r2SCAN+rVV10 predicts that non-crystalline 86.4SiO2·13.6Al2O3 (remark: a learned potential made the glass; the cells have voids) has a volumetric mass density of 2.29 g/cm3.